Simulation summary

Q: What does r2SCAN give for Co3Rh in Pm-3m?
A: The cobalt electric field gradient (V_zz) is 0.12 ×10²¹ V/m², the (V_xx − V_yy)/V_zz at the Co site is 0.00, the magnitude of the Co quadrupole coupling constant is 1.21 MHz, the highest zero-field quadrupole resonance frequency of the Co nuclei is 0.259 MHz and the rhodium electric field gradient (V_zz) is 0.00 ×10²¹ V/m².